* Cs₂KIrO₆ [Fm3̄m]: r2SCAN highest lattice vibrational frequency 790 cm⁻¹, average phonon frequency ⟨ω⟩ 288 cm⁻¹, θD (from mean phonon frequency) 553 K, maximum phonon gap 163 cm⁻¹, ZPE 53.6 meV atom⁻¹, cv at 298 K 0.341 J/g·K
* ZnAlPS [R3m]: r2SCAN highest lattice vibrational frequency 498 cm⁻¹, highest longitudinal-optic mode frequency at the Brillouin zone centre 498 cm⁻¹, average phonon frequency ⟨ω⟩ 262 cm⁻¹, θD (from mean phonon frequency) 502 K, maximum phonon gap 33 cm⁻¹, ZPE 48.6 meV atom⁻¹
* AgPdTeO₆ [P3̄1c]: r2SCAN (remark: has imaginary modes; may be too low, without LO-TO splitting) highest lattice vibrational frequency 651 cm⁻¹
* CrTeS₄ [P2/m]: r2SCAN+rVV10 (remark: may be too low, without LO-TO splitting) highest lattice vibrational frequency 368 cm⁻¹